1. Sc$_4$As$_3$Te in Cmmm: r2SCAN Sc 3d electron count per atom (filled states) 1.8, DOS-weighted average of E − E$_F$ over occupied Sc 3d states -3.03 eV, As 4s electron count per atom (filled states) 1.6, DOS-weighted average of E − E$_F$ over occupied As 4s states -11.25 eV, As 4p electron count per atom (filled states) 4.1, DOS-weighted average of E − E$_F$ over occupied As 4p states -3.17 eV
2. Cs4MnGe3Br12 in Im-3m: r2SCAN+U+rVV10 Cs 5p electron count per atom (filled states) 6.0, barycentre of the filled part of the Cs 5p band referenced to the valence band edge E$_v$ -7.92 eV, Mn 3d electron count per atom (filled states) 5.2, barycentre of the filled part of the Mn 3d band referenced to the valence band edge E$_v$ -4.27 eV, Ge 4s electron count per atom (filled states) 1.9, barycentre of the filled part of the Ge 4s band referenced to the valence band edge E$_v$ -6.83 eV
3. RbCr4O8 in I4/m: r2SCAN+U Rb 4p electron count per atom (filled states) 5.9, DOS-weighted average of E − E$_F$ over occupied Rb 4p states -10.11 eV, Cr 3d electron count per atom (filled states) 4.0, DOS-weighted average of E − E$_F$ over occupied Cr 3d states -3.35 eV, O 2p electron count per atom (filled states) 4.9, DOS-weighted average of E − E$_F$ over occupied O 2p states -3.94 eV
4. Zn$_3$PtCa$_4$ in Pmm2: r2SCAN Pt 5d electron count per atom (filled states) 9.5, DOS-weighted average of E − E$_F$ over occupied Pt 5d states -3.11 eV, Zn 3d electron count per atom (filled states) 10, DOS-weighted average of E − E$_F$ over occupied Zn 3d states -7.39 eV
5. Pd$_2$Y$_7$Te$_2$ in Imm2: r2SCAN Te 5p electron count per atom (filled states) 4.5, DOS-weighted average of E − E$_F$ over occupied Te 5p states -4.17 eV
6. Ba8Pd2Pt3 in C2/m: r2SCAN Ba 5p electron count per atom (filled states) 6.0, DOS-weighted average of E − E$_F$ over occupied Ba 5p states -14.02 eV, Pd 4d electron count per atom (filled states) 9.7, DOS-weighted average of E − E$_F$ over occupied Pd 4d states -2.58 eV, Pt 5d electron count per atom (filled states) 9.5, DOS-weighted average of E − E$_F$ over occupied Pt 5d states -2.82 eV
7. YCaRbBr$_6$ in P$\bar{3}$1c: r2SCAN+rVV10 Rb 4p electron count per atom (filled states) 6.0, barycentre of the filled part of the Rb 4p band referenced to the valence band edge E$_v$ -8.69 eV, Y 4d electron count per atom (filled states) 1.7, Br 4p electron count per atom (filled states) 5.6, barycentre of the filled part of the Br 4p band referenced to the valence band edge E$_v$ -0.94 eV
8. TaCoTe$_2$ in P3m1: r2SCAN+rVV10 Co 3d electron count per atom (filled states) 8.0, barycentre of the filled part of the Co 3d band referenced to the valence band edge E$_v$ -2.02 eV, Ta 5d electron count per atom (filled states) 4.0, barycentre of the filled part of the Ta 5d band referenced to the valence band edge E$_v$ -2.91 eV, Te 5s electron count per atom (filled states) 1.8, barycentre of the filled part of the Te 5s band referenced to the valence band edge E$_v$ -11.75 eV